Calculated properties

formula, space group, method, result
Hf6N, P-31m, DFT (r2SCAN), elastic constant (C11) 238 GPa; elastic constant (C12) 77.8 GPa; elastic constant (C13) 80.0 GPa; elastic constant (C33) 246 GPa; elastic constant (C44) 76.7 GPa; elastic constant (C15) 6.6 GPa
C6H3B3F9K3, "P-1, #2", r²SCAN+rVV10, elastic constant (C11) 33.7 GPa; elastic constant (C12) 16.4 GPa; elastic constant (C13) 22.5 GPa; elastic constant (C22) 36.5 GPa; elastic constant (C23) 14.5 GPa; elastic constant (C33) 32.3 GPa
C10H12Cl2CuO6, "C2/c, #15", r²SCAN+rVV10, elastic constant (C11) 24.0 GPa; elastic constant (C12) 10.1 GPa; elastic constant (C13) 10.5 GPa; elastic constant (C22) 171 GPa; elastic constant (C23) 13.7 GPa; elastic constant (C33) 25.9 GPa
BO6Y3, "Cmc2_1, #36", DFT (r2SCAN), elastic constant (C44) 66.5 GPa; elastic constant (C55) 66.2 GPa; elastic constant (C66) 52.3 GPa
CrO8P2Sr, "C2/m, #12", r²SCAN+U, elastic constant (C44) 56.1 GPa; elastic constant (C55) 50.6 GPa; elastic constant (C66) 53.7 GPa; elastic constant (C15) -21.2 GPa; elastic constant (C25) -21.1 GPa; elastic constant (C35) -13.3 GPa
C15Cr5La12, "P-62m, #189", DFT (r2SCAN), elastic constant (C11) 192 GPa; elastic constant (C12) 57.7 GPa; elastic constant (C13) 52.1 GPa; elastic constant (C33) 196 GPa; elastic constant (C44) 32.1 GPa
AuBaTe3Y, "Cmcm, #63", r²SCAN+rVV10, elastic constant (C44) 8.5 GPa; elastic constant (C55) 21.3 GPa; elastic constant (C66) 25.6 GPa
CoGeNiO4, "Imma, #74", r²SCAN+U, elastic constant (C11) 314 GPa; elastic constant (C12) 134 GPa; elastic constant (C13) 149 GPa; elastic constant (C22) 321 GPa; elastic constant (C23) 156 GPa; elastic constant (C33) 301 GPa
BaBiF7Mg, "P2_1/c, #14", DFT (r2SCAN), elastic constant (C46) -6.0 GPa
Ca2Ga6Ir, "C2/m, #12", DFT (r2SCAN), elastic constant (C46) 17.9 GPa
ordered Mg0.25Cd0.75Te, "I-42m, #121", r²SCAN+rVV10 and r²SCAN, elastic constant (C11) 52.1 GPa; elastic constant (C12) 36.5 GPa; elastic constant (C13) 36.4 GPa; elastic constant (C33) 52.1 GPa; elastic constant (C44) 19.0 GPa; elastic constant (C66) 19.1 GPa
C10H4F2, P21/c, r²SCAN+rVV10, elastic constant (C11) 16.2 GPa; elastic constant (C12) 8.3 GPa; elastic constant (C13) 6.7 GPa; elastic constant (C22) 20.0 GPa; elastic constant (C23) 9.0 GPa; elastic constant (C33) 31.7 GPa
Ho2HgO4, C2/m, DFT (r2SCAN), elastic constant (C46) -5.1 GPa
BiS2Y4, "Cmcm, #63", r²SCAN+rVV10, elastic constant (C11) 141 GPa; elastic constant (C12) 58.9 GPa; elastic constant (C13) 50.2 GPa; elastic constant (C22) 109 GPa; elastic constant (C23) 66.1 GPa; elastic constant (C33) 126 GPa
ErRh3B, Pm-3m, DFT (r2SCAN), elastic constant (C11) 379 GPa; elastic constant (C12) 111 GPa; elastic constant (C44) 77.7 GPa
Ni3Pt2, "Pm, #6", DFT (r2SCAN), elastic constant (C46) -29.0 GPa